Calculated properties

Calculations on crystalline MoTiN2 in contact with a-HfSiO4 with r2SCAN meta-GGA (remark: a learned potential made the glass; this method failed its lab check) yield an effective metal work function of 3.972 eV.
With HSE06 hybrid DFT, we obtain for Cu2Si2PBi3 (space group C2) a computed band gap Eg of 0.00 eV.
With r²SCAN+rVV10, we obtain for C14H10MnN6O4 (space group Cc) a maximum sphere-projected spin moment of 4.22 μ_B, a mean spin-splitting energy over the uppermost 1 eV of the occupied bands of 0.002 eV, an avg. spin splitting (CBM to CBM + 1 eV) of 0.014 eV and a total energy of the lowest non-AM ordering minus that of the lowest AM ordering of 0.0 meV per magnetic atom.
Calculations on K6Sr2Ti3Ru4TeO24 (space group R-3m) with r2SCAN meta-GGA yield a modulus of rigidity of 110 GPa and a Young's modulus (Y) of 272 GPa.
With r2SCAN meta-GGA, we obtain for V4C3As (space group P63/mmc) an As 4p orbital occupancy per atom of 3.6 and a mean energy of the filled arsenic 4p states measured from the Fermi level of -4.49 eV.
In experiments on CaSnSiO5 (C2/c), the density is 4.3 g/cm³ (malayaite). With r2SCAN meta-GGA, we obtain for CaSnSiO5 (space group C2/c) a convex hull distance ΔE_hull of 0.0 meV atom⁻¹, a cohesive energy of 5.78 eV/atom, a volumetric mass density of 4.52 g/cm^3 and a SOC-corrected formation energy of -2.749 eV/atom.
With r²SCAN+rVV10, we obtain for ordered In0.5Ga0.5Br (space group P21/m) a V/N of 28.8 Å^3/atom.
Calculations on CuZnP2O7 (space group P21/c) with r2SCAN meta-GGA yield a hole effective mass at 19° from the a* axis of 7.9 m0, an effective hole mass along a direction tilted 19° from the c axis of 17 m0 and an effective mass of holes in the b direction of 30 m0.
With r²SCAN+rVV10, we obtain for Fm-3m YN(100) on Pm-3m LaAlO3(100) a work of separation of 1.33 J m⁻², a smallest cross-interface atomic separation of 1.98 angstrom and a dipole-induced potential shift at the interface of -0.41 eV.
With r²SCAN+rVV10, we obtain for lithium thallium cerium sulfide (LiTlCe2S4) (space group Cmcm) a me* of 1.30 m0.
Calculations on BN (boron nitride) (space group P63/mmc) with r2SCAN meta-GGA yield a net magnetic moment μ of 0.00 μB per atom.
With r2SCAN meta-GGA, we obtain for yttrium molybdenum nitride (YMoN2) (space group P-1) (temperature: 300) a c-axis lattice thermal conductivity at 300 K from the Boltzmann transport equation with r2SCAN of 15.63 W m⁻¹ K⁻¹.
With r2SCAN meta-GGA, we obtain for Ca2TiSe4 (space group Fd-3m) a volumetric mass density of 3.82 g/cm^3, a ΔE vs. competing phases of 164 meV atom⁻¹ and a cohesive energy of 4.43 eV/atom.
With DFT (PBEsol), we obtain for CsGeSe3 (space group P-1) a harmonic average of the effective mass of holes over crystal directions of 1.266 m0, a Hill shear modulus of 7.56 GPa, a Young's modulus (Voigt–Reuss–Hill average) of 19.26 GPa, a Voigt-Reuss-Hill Poisson ratio ν_VRH of 0.274 and a longitudinal wave speed cL in a polycrystal of 2.320 km s⁻¹.
Calculations on francium potassium tantalum oxide (FrK2TaO4) (space group I-42m) with mBJ yield a me* of 0.55 m0.
With r2SCAN meta-GGA, we obtain for Be6TiGe2O12 (space group P-1) a net magnetic moment μ of 0.00 μB per atom.
With r2SCAN meta-GGA, we obtain for cesium potassium tin fluoride (Cs2KSnF8) (space group P2/m) an opposite-spin valence band edge below the VBM of 0.07 eV and an opposite-spin conduction band edge above the CBM of 3.90 eV.
With r²SCAN+rVV10, we obtain for BaAu2SiSe3S (space group P1) an average Bader volume per Ba atom of 28.4 Å^3, an average Bader volume per Au atom of 26.7 Å^3, an average Bader volume per Si atom of 7.8 Å^3, an average Bader volume per Se atom of 30.7 Å^3 and an average Bader volume per S atom of 27.9 Å^3.
Calculations on MgTi3Se6 (space group P21/m) with r²SCAN+rVV10 yield a Bader partial charge averaged over Mg sites of 1.68 e, a Bader partial charge averaged over Ti sites of 1.62 e and a Bader partial charge averaged over Se sites of -1.09 e.
With r2SCAN meta-GGA, we obtain for MgZn2SSe2 (space group Imm2) a θD from elastic constants of 293.1 K.
With r2SCAN meta-GGA, we obtain for fergusonite yttrium niobate a κL along the highest-κ direction at 300 K (r2SCAN, BTE) of 5.50 W m⁻¹ K⁻¹.
With r2SCAN meta-GGA, we obtain for SrBr2 (strontium bromide) (space group Pnma) a modulus of rigidity of 10 GPa and a Young's modulus (Y) of 26 GPa.
Calculations on CdIn2GeO6 (space group R-3) (at the lattice parameters of CdIn2SnO6) with r2SCAN meta-GGA yield an average nearest-neighbor distance of 2.050 angstrom and a mean Ge-site bond distance (CN = 6) of 1.973 angstrom.
With EAM (force field), we obtain for the Zr-Fe-Ni compound Zr2FeNi9 (space group P4/mmm) a lowest ω_opt(Γ) (< 0 if imaginary) of 85.02 cm⁻¹.
Calculations on thallium manganese indium fluoride (TlMnInF6) (space group P-31c) with r²SCAN+U yield an electron mass m* in the basal (ab) plane of 0.62 m0 and a c-axis electron effective mass of 0.64 m0.
Calculations on the Au-Ag-Zn compound Au2AgZn (space group P4/mmm) (under 8 GPa) with DFT (PBEsol) (remark: without LO-TO splitting) yield a highest phonon wavenumber at q = 0 (without LO–TO splitting) of 201 cm⁻¹.
Calculations on CsCl-type RhIn (+1% biaxial strain in (110), no Poisson relaxation) with SevenNet-0 (machine-learned potential) yield a strain energy Es of 3.514 meV atom⁻¹ and an average in-plane stress (tensile positive) of 3.210 GPa.
With r²SCAN+rVV10, we obtain for C6H12Li2O12S2 (space group P-1) an elastic modulus c45 of 3.5 GPa, an elastic modulus c46 of -0.5 GPa and an elastic modulus c56 of -1.7 GPa.
With HSE06 hybrid DFT, we obtain for the W-Ru-Ir-Cu compound WRuIrCu (space group Pmmm) a formation energy of 0.06 eV/atom.
With r2SCAN meta-GGA, we obtain for the Mg-Ta-Ir compound MgTa5Ir6 (space group Immm) (remark: metallic, and in good metals electrons carry most of the heat) a Pugh ratio (K/G) of 2.11, a P-wave velocity VP of 4.92 km s⁻¹, a sound velocity vT (shear mode) of 2.65 km s⁻¹, an average elastic wave velocity vm of 2.96 km s⁻¹, a Debye characteristic temperature of 352 K and a minimum phonon thermal conductivity of 0.91 W m⁻¹ K⁻¹.
With r2SCAN meta-GGA, we obtain for NbNi6Al (space group P4/mmm) a Re(ε) at 633 nm of -9.2 and an ε″(633 nm) of 36.
Calculations on hafnium nitride (Hf6N5) (space group C2/m) with r2SCAN meta-GGA yield a DOS at EF with SOC of 0.33 per eV per atom and a SOC-corrected cohesive energy of 7.20 eV/atom.